[r2SCAN+rVV10] RbAs4O6F (#191): mean electron mass = 1.60 electron masses
[OFR2] C8H10 (#14), pressure: 4 GPa: mean electron mass = 1.77 electron masses
[r2SCAN meta-GGA] Sn2MgO3 (#31): mean electron mass = 0.46 electron masses
[r2SCAN meta-GGA] YbThSi2O7 (C2): mean electron mass = 0.78 electron masses
[r2SCAN+D3(BJ)+SOC] TaNb2S6H3 (#8) (remark: doubtful): mean electron mass = 0.78 electron masses
[r2SCAN+U] SrMn6O12 (C2/m): mean electron mass = 3.80 electron masses
[optB88-vdW] Ca3Sn2GeTe6 (#1) (remark: doubtful): mean electron mass = 0.24 electron masses
[DFT (PBEsol)] Mg2AlNbO6 (Fm-3m): mean electron mass = 0.31 electron masses
[OFR2] Pb2CdSnTe4 (#160) (remark: doubtful: the gap is so narrow that the bands may be inverted): mean electron mass = 0.17 electron masses
[r2SCAN meta-GGA] KLaSeTe (#160): mean electron mass = 0.63 electron masses
[r2SCAN meta-GGA] BaAgHgF6 (P1): mean electron mass = 28.00 electron masses
[r2SCAN+rVV10] TbOI (P4/nmm): mean electron mass = 1.60 electron masses
[DFT (PBEsol)] YSc2GaN4 (#47) (remark: doubtful): mean electron mass = 0.21 electron masses
[r2SCAN+rVV10] Be2SnSiAs4 (I-4): mean electron mass = 0.29 electron masses
[r2SCAN+rVV10] MnMo2Se4S2 (#9): mean electron mass = 3.20 electron masses
[r2SCAN+rVV10] BaSrMgS3 (#62): mean electron mass = 0.52 electron masses